DFT results

compound & symmetry & case & method & result \\
\hline
ZnFeSi2O6 & C2/c & - & r2SCAN+U shifted to the HSE06 gap & refractive index at 589 nm in a direction 8° from the a axis 1.72; refractive index nb at 589 nm 1.73; refractive index at 589 nm nearly normal to the ab plane 1.77 \\
Ta2V3Mo3 & Immm & - & r2SCAN meta-GGA & C11 335 GPa; C12 154 GPa; C13 171 GPa; C22 287 GPa; C23 189 GPa; C33 334 GPa \\
MgPt5Zn4 & P4/mmm & - & r2SCAN meta-GGA & reflectivity for light of wavelength 450 nm 52 %; reflectivity for light of wavelength 550 nm 57 %; reflectivity for light of wavelength 633 nm 60 %; reflectivity for light of wavelength 650 nm 61 % \\
Ca2MnGa3 & P63/mmc & - & r2SCAN meta-GGA & DOS at the Fermi level 0.31 per eV per atom \\
Ti3Sb & I4/mmm & - & HSE06 hybrid DFT & D(E) averaged from about 0.4 eV below to about 0.4 eV above EF 0.638 states/eV per atom; spin polarization near the Fermi level 16.59 %; max. atomic spin moment ms 1.015 Bohr magnetons \\
Eu4Cd2TlPb & P4/mmm & - & r2SCAN meta-GGA & absolute local spin moment on Eu including SOC 6.88 Bohr magnetons \\
Sc8AsP3Te4 & R-3m & - & r2SCAN meta-GGA & shortest Sc–P bond length 2.64 angstrom; shortest Sc–As bond length 2.69 angstrom; shortest Sc–Te bond length 2.95 angstrom \\
Mg2HfZr2 & I4/mmm & - & r2SCAN meta-GGA & D(EF) with spin-orbit interaction 0.70 per eV per atom; atomization energy per atom with SOC 4.15 eV atom⁻¹ \\
O1-CoO2 & P-3m1 & at 600 K & r2SCAN+U+rVV10 & cubic anharmonicity of the forces at classical thermal amplitudes as a percentage of the harmonic term 17; percentage contribution of four-phonon processes to the scattering of heat-carrying phonons 10; percentage of κ_lat carried by phonon coherences 0.00 \\
Zr3InC2 & P63/mmc & - & r2SCAN meta-GGA & imaginary part of the interband dielectric function at 0.5 eV 36; imaginary part of the interband dielectric function at 0.75 eV 28; imaginary part of the interband dielectric function at 1 eV 21; imaginary part of the interband dielectric function at 1.25 eV 17; imaginary part of the interband dielectric function at 1.5 eV 18; imaginary part of the interband dielectric function at 2 eV 19 \\
Y8C3OSe3 & R-3m & - & r2SCAN meta-GGA & principal component of the electric field gradient at the carbon site -0.39 ×10²¹ V/m²; quadrupole asymmetry parameter for carbon 0.52; principal component of the electric field gradient at the oxygen site -0.39 ×10²¹ V/m²; quadrupole asymmetry parameter for oxygen 0.00; O quadrupolar coupling magnitude 0.239 MHz; highest nuclear quadrupole resonance frequency of oxygen 0.072 MHz \\
RhIn2 & I4/mcm & - & BLYP & C33 98.85 GPa; C44 24.68 GPa; Poisson's ratio (Voigt–Reuss–Hill average) 0.281; longitudinal sound velocity vl (polycrystalline) 3.218 km s⁻¹; transverse elastic wave velocity in the polycrystal 1.776 km s⁻¹; Debye characteristic temperature from elastic data 208.9 K \\